{"formula": "Am3SbO3", "sg": "#12", "xc": "DFT-r2SCAN", "magnetic moment [μB/formula unit]": 18.39}
{"formula": "LaCuGe (lanthanum copper germanide)", "sg": "#187", "xc": "DFT-r2SCAN", "magnetic moment [μB/formula unit]": 0.00}